Calculated properties

Compound	Space group	System	Functional	Remark	Result	experiment
La3MgNi8	R3m, no. 160	-	r2SCAN	-	plasma frequency along the a axis 2.3 eV; plasma energy along the c axis 1.5 eV	-
Rb3Sn2Br4Cl3	Imm2	-	r2SCAN+rVV10 shifted to the HSE06 gap	-	calculated optical absorption onset relative to Eg 0.00 eV; threshold energy for direct absorption of 10 per micrometer 2.81 eV; direct absorption coefficient at 589 nm 0.00 per μm; ideal solar cell efficiency for a 0.5 μm thick absorber with direct absorption only 18.4 %	-
Nb5WMn4	P4/mmm, no. 123	-	r2SCAN	-	product of resistivity and electron mean free path along the least favourable axis 16.6 ×10⁻¹⁶ Ω m²	-
magnesium hafnate (MgHfO3)	Pnma, no. 62	-	r2SCAN	-	shear modulus 99.8 GPa; Young's modulus 253 GPa; Poisson ratio 0.27; mass density 7.39 g cm⁻³; bulk modulus (K) 180 GPa; A^U 0.10	-
Bi2Se2S	Pnma, no. 62	hydrogen interstitial	HSE06	further charges may be stable	(+/-) level relative to the valence band maximum 1.45 eV; (+/-) level's depth below the conduction band minimum 0.09 eV	-
CsRbNaP	P-3m1, no. 164	-	r2SCAN+rVV10	-	hole effective mass in the ab plane 4.2 m_e; hole eff. mass (c direction) 5.2 m_e	-
Ca2PI	R3m	-	PBEsol	-	lowest optical phonon frequency at Γ (imaginary shown as negative) 60.65 1/cm; average κL at room temperature 2.027 W/m-K; lattice thermal conductivity κ⊥ (normal to c) at room temperature 2.481 W/m-K; c-axis lattice thermal conductivity at room temperature 1.120 W/m-K; average lattice thermal conductivity of the isotopically pure crystal at room temperature 2.035 W/m-K	-
GaZrTe	P4/nmm	-	r2SCAN	-	formation energy from the elements -0.77 eV atom⁻¹	-
ordered Sc0.4Ga0.6N	Imm2, no. 44	-	MACE-MPA-0 (machine-learned potential)	-	modulus of rigidity (Hill average) 55.27 GPa; Hill Young's modulus EH 146.5 GPa; νH 0.325; polycrystalline P-wave velocity 6.685 km/s; polycrystalline transverse sound velocity 3.401 km/s; Debye temperature from elastic constants 484.7 K	-
Nb5FeRu10B4	P4/m, no. 83	-	r2SCAN	-	formation energy from the elements -0.49 eV atom⁻¹	-
L12 YTl3	-	-	PET-OMAD-S (machine-learned potential)	-	bulk elastic modulus 54 GPa	-
PdPtCu6	P4/mmm, no. 123	-	r2SCAN	-	DOS at EF 0.38 per eV per atom	-
Ca3PbBr6Cl2	C2/m, no. 12	-	r2SCAN+rVV10	-	6s-projected electron count per Pb site in the occupied bands 2.0; barycentre of the filled part of the Pb 6s band referenced to the valence band edge Ev -6.24 eV; 6p-projected electron count per Pb site in the occupied bands 1.4; 4p-projected electron count per Br site in the occupied bands 5.6; barycentre of the filled part of the Br 4p band referenced to the valence band edge Ev -1.71 eV; 3p-projected electron count per Cl site in the occupied bands 5.8	-
BaMo2O4(PO4)2	P21/c, no. 14	T/K = 600	r2SCAN	-	frequency ω at which the normalized cumulative κL of 100 nm grains reaches 50% 65 1/cm; frequency ω at which the normalized cumulative κL of 100 nm grains reaches 90% 338 1/cm	-
orthorhombic YF3	Pnma	F vacancy, site 8d at 0.17 0.56 0.88	r2SCAN with HSE06 band edges	further charges may be stable	emission linewidth at room temperature for hole capture by the 0 charge state 0.79 eV	-
strontium gallate (SrGa2O4)	P21/c, no. 14	magnesium incorporated on the gallium sublattice, site multiplicity 4, Wyckoff letter e, coordinates 0.4 0.63 0.59	HSE06	further charges may be stable	(+/-) level relative to the valence band maximum 1.14 eV; (+/-) level's depth below the conduction band minimum 3.43 eV	-
CrNi5Pd2	I4/mmm, no. 139	-	r2SCAN	-	3d-projected local density of states at the Fermi level per eV per chromium atom 1.42; 3d-projected local density of states at the Fermi level per eV per nickel atom 0.96; 4d-projected local density of states at the Fermi level per eV per palladium atom 0.57	-
ScAu2Al	Fm-3m	-	PBEsol	-	density of states within about 0.2 eV of the Fermi energy 0.449 states/eV per atom; mean Fermi velocity ⟨vF⟩ 7.041 10⁵ m/s; Drude plasma energy ħω_p averaged over directions 6.166 eV; direction-averaged ρλ 10.12 10⁻¹⁶ Ω m²	-
La2PdZn3	Fmmm, no. 69	-	r2SCAN	-	L* value 83; a* value -1; CIELAB b* 14; C* (CIELAB color) 15	-
Ca2FeAlO5	Ima2	-	r2SCAN+U	-	mass density 3.85 g cm⁻³	density 3.77 g/cm³ (celite, 298 K)
Sn5(BF4)F9	P21/c	Be on B's site	r2SCAN+rVV10 with HSE06 band edges	-	no. of unpaired electrons for defect charge +1 0.00; no. of unpaired electrons for defect charge 0 1; no. of unpaired electrons for defect charge -1 0.00	-
TiSnO4	Cm, no. 8	iron incorporated on the tin sublattice, Wyckoff 2a (0.68, 0, 0.65), at the chemical potential limit that most favors the defect	r2SCAN with HSE06 band edges	further charges may be stable	formation energy in the +1 charge state with the Fermi level at the valence band maximum -0.05 eV; formation energy in the 0 charge state with the Fermi level at the valence band maximum 1.15 eV; formation energy in the -1 charge state with the Fermi level at the valence band maximum 2.47 eV; formation energy in the -2 charge state with the Fermi level at the valence band maximum 5.48 eV	-
Pb2O(SeO4)	C2/m	-	r2SCAN	-	F_vib(50 K) 56 meV atom⁻¹; F_vib(100 K) 51 meV atom⁻¹; F_vib(200 K) 33 meV atom⁻¹; F_vib(298 K) 6 meV atom⁻¹; F_vib(600 K) -113 meV atom⁻¹; F_vib(1000 K) -327 meV atom⁻¹	-
Y4PtGa12	Im-3m, no. 229	-	PBEsol+SOC	-	λep 0.28; share of the total EPC constant due to the three lowest-frequency phonon branches 15 %; superconducting critical temperature Tc 0.00 K; superconducting critical temperature Tc (anisotropic calculation) 0.00 K; γ (with electron-phonon mass enhancement) 12 mJ/(K² mol of formula units); electronic density of states N(EF) for both spin directions 0.23 per eV per atom	-
AlN glass	-	sulfur incorporated on the nitrogen site, avg. over sites	HSE06	this method missed its lab check in oxides; a learned potential made the glass; only 1 of 6 sites gave a value	Et − EV, vertical transition +2 → +1 0.82 eV; vertical trap depth below the conduction band edge for q = +2 → +1 2.65 eV	-
TaCo2Cu	Immm, no. 71	-	PET-OMat-S (machine-learned potential)	-	maximum phonon frequency at Γ (simulation cell) 259.4 1/cm	-
CsCr5Te8	C2/m, no. 12	-	r2SCAN+rVV10	-	Js 0.45 T; electron spin polarisation at εF 97 %	-
Bi(0001) on BeAl2O4(100) (olivine structure)	-	-	r2SCAN+rVV10 with HSE06 band edges	-	Ec − EF at the interface 5.17 eV	-
Tl2ZnGeTe4	I-42m, no. 121	-	r2SCAN shifted to the HSE06 gap+SOC	-	calculated optical absorption onset relative to Eg 0.39 eV; threshold energy for direct absorption of 10 per micrometer 1.51 eV; direct absorption coefficient at 589 nm 27 per μm; ideal solar cell efficiency for a 0.5 μm thick absorber with direct absorption only 14.7 %	-
PdGeS3	C2/m	-	r2SCAN+rVV10	-	closest Ge–S contact distance 2.23 Å; closest Pd–S contact distance 2.33 Å	-
Sr2LaZn	P4mm	-	r2SCAN	-	imaginary part of the interband dielectric function at 3 eV 4.3; imaginary part of the interband dielectric function at 5 eV 3.5	-
4H-SiC with an Y0.9Ti0.1O1.55 overlayer	-	-	dielectric-dependent PBE0	a learned potential made the glass	calculated insulator bandgap Eg 5.743 eV	-